{"formula": "WRu₂Ni", "sg": "P4/mmm", "xc": "PBEsol+DMFT", "electronic specific heat coefficient Cel/T [mJ/(mol K²)]": 6.596}
{"formula": "ZrNbFe₂P₂", "sg": "Pmn2₁", "case": "[001]–[010] shear strain: +1.5%", "xc": "PBEsol+DMFT", "electronic specific heat coefficient Cel/T [mJ/(mol K²)]": 9.654}
{"formula": "ScPtPdZn", "sg": "I4̄m2", "case": "(100) face, 6.1 Å thin film", "xc": "PBEsol+DMFT", "electronic specific heat coefficient Cel/T [mJ/(mol K²)]": 6.048}
{"formula": "NbPd4", "sg": "I4/m", "case": "-1.5% biaxial strain in the (001) plane", "xc": "PBEsol+DMFT", "electronic specific heat coefficient Cel/T [mJ/(mol K²)]": 8.035}
{"formula": "AuCd-type MoIr", "case": "uniaxially strained by -2% along [001]", "xc": "PBEsol+DMFT", "electronic specific heat coefficient Cel/T [mJ/(mol K²)]": 3.376}
{"formula": "V3CP", "sg": "Cmcm", "xc": "PBEsol+DMFT", "electronic specific heat coefficient Cel/T [mJ/(mol K²)]": 11.450}
{"formula": "Hf₄Fe₃Co", "sg": "P4/mmm", "xc": "PBEsol+DMFT", "electronic specific heat coefficient Cel/T [mJ/(mol K²)]": 20.480}
{"formula": "TiCo₃", "sg": "R3̄m", "case": "(0001) face, 12.3 Å thin film", "xc": "PBEsol+DMFT", "electronic specific heat coefficient Cel/T [mJ/(mol K²)]": 33.272}
{"formula": "CoPd₂Ni₆", "sg": "C2/m", "xc": "PBEsol+DMFT", "electronic specific heat coefficient Cel/T [mJ/(mol K²)]": 224.64}
{"formula": "V₂Co₃Al", "sg": "P4/mmm", "xc": "PBEsol+DMFT", "electronic specific heat coefficient Cel/T [mJ/(mol K²)]": 57.504}
{"formula": "HfMoGe₂", "sg": "Imm2", "xc": "PBEsol+DMFT", "electronic specific heat coefficient Cel/T [mJ/(mol K²)]": 9.732}
{"formula": "Ta₃TiC₂Ge₂", "sg": "P3m1", "xc": "PBEsol+DMFT", "electronic specific heat coefficient Cel/T [mJ/(mol K²)]": 9.544}
{"formula": "CaCuFeGe₂", "sg": "I4̄m2", "xc": "PBEsol+DMFT", "remark": "not the ground state", "electronic specific heat coefficient Cel/T [mJ/(mol K²)]": 31.175}
{"formula": "Ru4Al5Ge", "sg": "Cmmm", "xc": "PBEsol+DMFT", "electronic specific heat coefficient Cel/T [mJ/(mol K²)]": 5.83}
{"formula": "Rh3Co7", "sg": "Amm2", "case": "(110) surface, 3.9 Å film", "xc": "PBEsol+DMFT", "electronic specific heat coefficient Cel/T [mJ/(mol K²)]": 269.7}
{"formula": "BaPd₂Sb₂", "sg": "P4/nmm", "xc": "PBEsol+DMFT", "electronic specific heat coefficient Cel/T [mJ/(mol K²)]": 6.290}